Simulation summary

According to HSE06 + spin-orbit coupling, conduction-band electrons in Y$_2$O$_2$(CN$_2$) (yttrium oxycyanamide) in P-3m1 has a max. power factor/τ (T = 300 K) of 4.0 ×10¹⁰ W/(m K² s), a max. power factor/τ (T = 600 K) of 12 ×10¹⁰ W/(m K² s) and a max. power factor/τ (T = 900 K) of 26 ×10¹⁰ W/(m K² s).

According to r2SCAN+rVV10, CsGdHgS$_3$ in Cmcm has a magnitude of the Gd spin magnetic moment with spin-orbit coupling of 6.94 μB.